Task: estimate the r2SCAN+D3(BJ) result for BaCuSeF in P4/nmm (on the lattice of SrCuSeF).
Answer: hole mass (harmonic mean over directions) 0.683 m_e

Q: What does PBEsol+D3 give for Cd6S2Se3Te in Pm (+0.8% uniaxial strain along [001])?
A: The hole mass (harmonic mean over directions) is 0.185 m_e.